Calculated properties

The (112) surface of TiIrGe (Pnma) was studied in r2SCAN meta-GGA, where its surface energy σ equals 1.67 J m-2.

LuNbO4 (C2/m, monoclinic) was studied in r2SCAN meta-GGA, where its electron effective mass m* equals 1.30 m0.

LaHg3 (P63/mmc, hexagonal) was studied in r2SCAN meta-GGA, where its bare plasma frequency ω_pl equals 4.10 eV, its rms band velocity at the Fermi level equals 5.05 ×10⁵ m/s, its bulk resistivity × electron mean free path equals 15.6 ×10⁻¹⁶ Ω m², its minimum plasma frequency equals 4.09 eV, its plasma frequency along the direction where it is highest equals 4.10 eV and its electrical resistivity times electron mean free path (ρ·λ) for transport along the best axis equals 15.4 ×10⁻¹⁶ Ω m².

A Sr interstitial in SrNb2O6 (P21/c, monoclinic) was studied in r2SCAN with HSE06 band edges (remark: further charges may be stable), where its (2+/+) level relative to the valence band maximum equals 4.05 eV.

Within r2SCAN meta-GGA, SrIn4Ga (Cmcm) is found to have an In 5s orbital occupancy per atom of 1.3, a band center ε_5s − E_F of occupied In states of -5.02 eV, an In 5p orbital occupancy per atom of 1.9, a band center ε_5p − E_F of occupied In states of -3.24 eV, a Ga 4s orbital occupancy per atom of 1.2 and a band center ε_4s − E_F of occupied Ga states of -6.26 eV.

Within HSE06 hybrid DFT, the Al–Ga complex (Al_Hf–Ga_Hf) in ordered Hf0.5Zr0.5O2 (Pc, monoclinic) (alloy in an ordered configuration) is found to have a pairing energy ((Al_Hf–Ga_Hf)²⁻ formed from Al_Hf⁻ + Ga_Hf⁻, energy released on pairing) of 0.14 eV.

Within r2SCAN+rVV10, NiMnFeS3 (P21/m) is found to have a volume of 17.3 Å^3/atom.

The F–vacancy complex (F_O–V_Hf) in ferroelectric orthorhombic HfO2 was studied in HSE06 hybrid DFT (remark: F_O–v_Hf can rearrange into a lower defect; v_Hf(-4) may not be converged; v_Hf can rearrange into a lower defect), where its pairing energy ((F_O–V_Hf)³⁻ formed from F_O⁺ + V_Hf⁴⁻, energy released on pairing) equals 1.72 eV.

Co4S3OCl4 (P3m1, trigonal) was studied in rVV10, where its lowest Γ-point phonon frequency excluding acoustic modes (imaginary reported as negative) equals 150.7 cm^-1.

CaLaPdAg (F-43m, cubic) was studied in r2SCAN-L, where its volume equals 25.0 Å^3/atom.

Within PBEsol+DMFT at 600 K, paramagnetic, La2TiN3 (Cmcm, orthorhombic) is found to have a DMFT mass enhancement 1/Z of 1.02, an electronic specific heat coefficient γ per formula unit from dynamical mean-field theory of 6.9 mJ/(mol K²), a DMFT instantaneous local magnetic moment of 1.34 μB, a long-lived local magnetic moment (DMFT) of 0.01 μB and an energy gap from paramagnetic DMFT of 0.0 eV.

Sr3Pd2Zn4 (C2/m, monoclinic) was studied in r2SCAN meta-GGA, where its V_zz at the Pd nucleus equals 6.12 ×10²¹ V/m², its Pd quadrupolar asymmetry parameter η_Q equals 0.33, its Pd NQCC (absolute value) equals 97.7 MHz and its frequency of the uppermost Pd NQR line equals 28.7 MHz.

Within r2SCAN+U, MnTiO3 (R3c, rhombohedral) (at 600 kelvin) is found to have a frequency at which the normalised accumulated lattice thermal conductivity for 100 nm crystallites reaches 50% of 98 cm^-1 and a frequency at which the normalised accumulated lattice thermal conductivity for 100 nm crystallites reaches 90% of 303 cm^-1.

Within HSE06 hybrid DFT, F on O's site next to La on Zr's site in monoclinic ZrO2 (P21/c) (remark: shallow levels aren't counted) is found to have a lowest stable q of 0 e.

Within r2SCAN0, Nd2O3 (Ia-3) (remark: 4f levels left out) is found to have a computed E_g (direct) of 6.18 eV. In experiments on Nd2O3 (C-form, Ia-3), the optical gap is 4.0 eV (film, 298 K, UV absorption edge).

C15H11ClO4 (P21, monoclinic) was studied in r2SCAN+rVV10, where its m_e* along a equals 3.0 m0 and its m_e*[010] equals 10 m0.

Within an optimally tuned hybrid (PBE-based), La3Sc2Al3O12 (Ia-3d, cubic) is found to have an optimally tuned α_SR of 29.0 % and a spatial spread of the Wannier orbital on which the hybrid functional is tuned of 1.28 Å².

A neutral S-site vacancy in lacunar spinel GaNb4S8 (in the sulfur-rich limit, 16e position at fractional coordinates 0.13, 0.13, 0.13) was studied in r2SCAN meta-GGA, where its unrelaxed defect formation energy equals 3.96 eV.

Within r2SCAN+rVV10, phosphorene monolayer on a PdTe2 electrode is found to have an unrelaxed work of adhesion of 0.340 J m-2, an interlayer distance of 3.34 Å, a work function Φ of the contact of 4.80 eV and a vacuum level (VL) shift due to the added sheet of -0.0200 eV.

Mn2Sb3O5I3 (P-1, triclinic) was studied in r2SCAN+U+rVV10, where its E_above_hull equals 0.0 meV atom⁻¹, its crystallographic density D_x equals 5.19 g/cm³ and its heat of formation with spin-orbit effects included equals -1.339 eV per atom.

Within HSE06 hybrid DFT, Cs2Pb2O3 (P-1, triclinic) is found to have a computed band gap of 3.18 eV.

Within r2SCAN meta-GGA, Ta5WAs3 (Pnnm, orthorhombic) is found to have a modulus of rigidity (G) of 93 GPa and a Young's modulus of elasticity of 243 GPa.

Within r2SCAN meta-GGA, Ba9Sn3N2 (P-3m1, trigonal) is found to have a N 2p orbital occupancy per atom of 4.7 and a band center ε_2p − E_F of occupied N states of -2.30 eV.

Within r2SCAN meta-GGA, Ti5Mn4Sn (P4/mmm, tetragonal) is found to have a V_zz at the Sn nucleus of -7.90 ×10²¹ V/m² and a Sn quadrupolar asymmetry parameter η_Q of 0.00.